- BaAg3Ga (space group Imma): r2SCAN meta-GGA DOS at EF 0.37 per eV per atom
- Ca1 Ga9 Mn2 (space group P6/mmm): r2SCAN meta-GGA DOS at EF 0.36 per eV per atom
- Al1 Ru2 Y2 (space group Cmce): r2SCAN meta-GGA DOS at EF 0.64 per eV per atom
- Al3 C1 Nb3 (space group Fd-3m): r2SCAN meta-GGA DOS at EF 0.39 per eV per atom
- Co3 Cu2 Y1 (space group P6/mmm): r2SCAN meta-GGA DOS at EF 0.44 per eV per atom
- Am2 Li1 O3 (space group Immm): r2SCAN meta-GGA DOS at EF 0.67 per eV per atom
- As1 Mn1 Pd1 (space group P21/m): r2SCAN meta-GGA DOS at EF 0.47 per eV per atom
- Co3 Ni1 Y4 (space group Pmm2): r2SCAN meta-GGA DOS at EF 0.45 per eV per atom